Calculated properties

DFT-r2SCAN gives phi-AgIn$_2$ a cell volume (12 atoms) of 269.3 Å³.
r²SCAN+U gives monoclinic K$_2$NaPuCl$_6$ [P2$_1$/c] a unit cell volume (Z = 2) of 584.8 Å³.
DFT-r2SCAN gives LaIr2B2C [I4/mmm] a unit cell volume of 157.6 Å³, a number of atoms in the cell of 12 and a volume per atom of 13.13 Å³.
DFT-r2SCAN gives cubic Ag$_3$Ge$_5$P$_6$ [I$\bar{4}$3m] a unit cell volume of 1112 Å³ and a number of atoms in the cell of 56.
DFT-PBEsol predicts that tetragonal Ni$_4$Pd$_4$Cu [I4/mmm] has a unit-cell volume of 224.1 Å³ and a number of formula units Z of 2.
DFT-r2SCAN gives rhombohedral Mn$_3$FeS$_6$ [R$\bar{3}$] a unit cell volume (hexagonal axes) of 530.4 Å³ and a number of formula units Z of 3.
DFT (LDA) predicts that orthorhombic HfZr$_2$TiO$_8$ [C222] has a conventional cell volume of 315.0 Å³ and a number of formula units Z of 2.
DFT-r2SCAN gives tetragonal SrZnIn$_3$ [I4mm] a cell volume V (10 atoms) of 259.1 Å³.